Calculated properties

r2SCAN+rVV10 run on Ba2Cu2Te2S (space group C2/m) finished: phonon entropy at 50 K = 58.1 J/(mol K), phonon entropy at 100 K = 139.3 J/(mol K), phonon entropy at 200 K = 245.7 J/(mol K), phonon entropy at 298 K = 312.2 J/(mol K), phonon entropy at 600 K = 432.6 J/(mol K), phonon entropy at 1000 K = 521.5 J/(mol K)
DFT (r2SCAN) run on Ac4O2S3F2 (space group P-3m1) finished: phonon entropy at 50 K = 37 J/(mol K), phonon entropy at 100 K = 114 J/(mol K), phonon entropy at 200 K = 246 J/(mol K), phonon entropy at 298 K = 342 J/(mol K), phonon entropy at 600 K = 525 J/(mol K), phonon entropy at 1000 K = 662 J/(mol K)